LiCeSnBr6 (lithium cerium tin bromide) (P-31c, trigonal)
functional: r²SCAN+U
total magnetic moment per formula unit: 1.00 μB

RuCo2Ni3Al6 intermetallic (Pmm2, orthorhombic)
functional: PBEsol
remark: another spin order may be lower
net moment per formula unit: 0.57 μB

Sr2FeTeO6 (P21/c)
functional: r²SCAN+U
magnetic moment per formula unit: 0.00 μB

Sc3ZrP4 (scandium zirconium phosphide) (P6_3/mmc, hexagonal)
functional: r2SCAN
M_tot: 0.00 μB per formula unit

HfMnIr2Co2Al2 (P-4m2, tetragonal)
functional: PBEsol
magnetic moment per formula unit: 5.00 μB

MnTiI2Cl2 (P-3m1, trigonal)
functional: r²SCAN+U+rVV10
magnetic moment: 0.00 μB/formula unit

KTa(BO3)2 (R-3, rhombohedral)
functional: r²SCAN+rVV10
magnetic moment: 0.00 μB/formula unit

CaAgP (calcium silver phosphide) (P6_3/mmc, hexagonal)
functional: r2SCAN
magnetic moment: 0.00 μB/formula unit

Y2AlCoO6 (P-6m2)
functional: PBEsol
remark: not the ground state
total spin moment per formula unit: 1.86 μB

WNiIrCo intermetallic (Ama2, orthorhombic)
functional: AM05
M_tot: 0.25 μB per formula unit

MgInZrN3 (magnesium indium zirconium nitride) (P4mm, tetragonal)
functional: r2SCAN
magnetic moment per formula unit: 0.00 μB

VHfS4 (P2/m)
functional: HSE06
net magnetic moment per f.u.: 1.00 μB

TiNi2Si2 (P4/mbm)
functional: HSE06
magnetic moment per formula unit: 0.30 μB

Cr2CoNi9 intermetallic (P4/mmm, tetragonal)
functional: r2SCAN
M_tot: 12.56 μB per formula unit

CrBrI2 (Ama2, orthorhombic)
functional: optPBE-vdW
remark: not the ground state
total magnetic moment: 3.0 μB per formula unit

Li2BC3 (Fmmm, orthorhombic)
functional: PBE
total spin moment: 0.00 μB/formula unit

Al2CoRh3Ni2 intermetallic (Fmmm, orthorhombic)
functional: N12
remark: another spin order may be lower
magnetic moment per formula unit: 2.24 μB

discandium carbide (Sc2C) (P-3m1, trigonal)
functional: r2SCAN
net moment: 0.00 μB/formula unit

CrSb3Se6S2 (C2/m)
functional: rev-vdW-DF2
remark: another spin order may be lower
net magnetic moment per f.u.: 1.77 μB

AgInSn2As4 (I-4)
functional: r²SCAN+rVV10
net magnetic moment: 0.00 μB per formula unit

NaScSbBr7 (P-1, triclinic)
functional: r²SCAN+rVV10
total magnetic moment: 0.00 μB/formula unit

B2 CoTi
functional: revPBE
total spin moment per formula unit: 0.88 μB

Fe4CoMn3B4 (Amm2)
functional: PBEsol
remark: another spin order may be lower
total magnetic moment: 7.32 μB per formula unit

Ba3BiAlO3 (P21/m)
functional: r2SCAN
total spin moment: 0.00 μB/formula unit